Crystal & Symmetry & Theory & Result \\
\hline
Li₃SrFeN₃ & R3̄ & r2SCAN with spin–orbit coupling & magnetocrystalline anisotropy energy per unit volume 0.68 MJ/m³; magnetocrystalline energy 0.39 meV per magnetic atom; anisotropy field 4.5 T; dimensionless magnetic hardness (κ) 2.46; theoretical limit of the magnetic energy product (BH)_max 28 kJ/m³; spin magnetisation 0.38 T \\
VCr4Ir5 & P4/mmm & r2SCAN with spin–orbit coupling & magnetocrystalline anisotropy energy per unit volume -12.5 MJ/m³; magnetocrystalline energy -2.7 meV per magnetic atom \\
Mn₂RuTe₆ & P3̄1m & r2SCAN with spin–orbit coupling & magnetocrystalline anisotropy energy per unit volume -3.10 MJ/m³; magnetocrystalline energy -2.2 meV per magnetic atom \\
YMnSi2 & Cmcm & r2SCAN with spin–orbit coupling & magnetocrystalline anisotropy energy per unit volume 0.76 MJ/m³; magnetocrystalline energy 0.32 meV per magnetic atom \\
Sc₂FePtC & P4/mmm & r2SCAN with spin–orbit coupling & magnetocrystalline anisotropy energy per unit volume -6.41 MJ/m³; magnetocrystalline energy -3.0 meV per magnetic atom \\
Ni₂Ir & Cmcm & r2SCAN with spin–orbit coupling & magnetocrystalline anisotropy energy per unit volume 9.31 MJ/m³; magnetocrystalline energy 0.69 meV per magnetic atom; anisotropy field 37 T; dimensionless magnetic hardness (κ) 5.36; theoretical limit of the magnetic energy product (BH)_max 81 kJ/m³; spin magnetisation 0.64 T \\
ScFe₁₂ & I4/mmm & r2SCAN with spin–orbit coupling & magnetocrystalline anisotropy energy per unit volume -0.18 MJ/m³; magnetocrystalline energy -0.016 meV per magnetic atom; spin magnetisation 2.13 T \\
ZnCrSnSe₄ & Imma & r2SCAN with spin–orbit coupling & magnetocrystalline anisotropy energy per unit volume 0.38 MJ/m³; magnetocrystalline energy 0.38 meV per magnetic atom; anisotropy field 4.5 T; dimensionless magnetic hardness (κ) 3.25; theoretical limit of the magnetic energy product (BH)_max 9 kJ/m³; spin magnetisation 0.21 T \\
RbMnScTe3 & Cmcm & r2SCAN with spin–orbit coupling & magnetocrystalline anisotropy energy per unit volume 0.16 MJ/m³; magnetocrystalline energy 0.19 meV per magnetic atom \\
TiMnCo₂ & P4/mmm & r2SCAN with spin–orbit coupling & magnetocrystalline anisotropy energy per unit volume 0.55 MJ/m³; magnetocrystalline energy 0.058 meV per magnetic atom; anisotropy field 1.2 T; dimensionless magnetic hardness (κ) 0.72; theoretical limit of the magnetic energy product (BH)_max 269 kJ/m³; spin magnetisation 1.16 T \\
Cu₂Cr₃AsS₈ & R3̄m & r2SCAN with spin–orbit coupling & magnetocrystalline anisotropy energy per unit volume -0.10 MJ/m³; magnetocrystalline energy -0.053 meV per magnetic atom; spin magnetisation 0.38 T \\
YFeRhGe₂ & I4̄m2 & r2SCAN with spin–orbit coupling & magnetocrystalline anisotropy energy per unit volume 0.077 MJ/m³ \\
BaFe2S3 & Pm & r2SCAN with spin–orbit coupling & magnetocrystalline anisotropy energy per unit volume 0.13 MJ/m³; magnetocrystalline energy 0.053 meV per magnetic atom \\